Simulation summary

r²SCAN run on HfCrCo in Amm2, No. 38 finished: DOS(EF) (with SOC) = 0.89 per eV per atom, cohesive energy with SOC = 4.80 eV per atom
r²SCAN run on TiTaPt2 in P4/mmm finished: maximum ρλ over the transport axes = 9.12 ×10⁻¹⁶ Ω m², transport spin polarization Pt = 2 %
r²SCAN run on FrNH2 in P21/m, No. 11 finished: ΔEf = -0.4 eV per atom
LDA run on Ti2TaS5Se in P3m1, No. 156, P = 6 GPa finished: DOS near EF (about ±0.2 eV) = 0.356 states/eV per atom